First-principles data

[DFT (r2SCAN)] Sc3TaO7 in #63: electron effective mass along c = 1.1 m₀, effective mass of electrons along the crystallographic a axis = 1.6 m₀, electron mass parallel to the b-axis = 2.2 m₀